When Co7Ge (Pm-3) is calculated with r2SCAN meta-GGA, the total magnetic moment is 12.54 μB per formula unit.
When LaRhSi2 (#63) is calculated with r2SCAN meta-GGA, the total magnetic moment per formula unit is 0.00 μB.
When PrSCl (#129) is calculated with M06-SX (remark: another spin order may be lower), the net magnetic moment is 2.00 μB/formula unit.
We ran r2SCAN meta-GGA on ZrAu2 (#139) (remark: the magnetic order is undecided) and found that its magnetic moment is 0.00 μB per formula unit.
When CuCrTiS4 (Imma) is calculated with r2SCAN meta-GGA, the net magnetic moment is 0.00 μB per formula unit.
When Ti6CuAl (#187) is calculated with GGA-PBE, the total spin moment per formula unit is 0.89 μB.
We ran r2SCAN meta-GGA on Ho4Ga2AlSi2 (#8) (remark: 4f moments left out) and found that its total magnetic moment is 0.00 μB/formula unit.
We ran HSE06 hybrid DFT on Rb3TaS4 (Pnma) and found that its magnetic moment per formula unit is 0.00 μB.